Computed values

1. U$_{2}$O$_{2}$Te (I4/mmm): HSE maximum site-projected spin moment 2.115 μB
2. PrC3O6H3 (R3m): vdW-DF2 maximum site-projected spin moment 1.879 μB
3. Ag$_{2}$MoBr$_{6}$ (R$\bar{3}$): HSE12 maximum site-projected spin moment 1.843 μB
4. LaNiO3 (R-3c), (11-20) surface, 8.1 Å film: HSEsol maximum site-projected spin moment 1.066 μB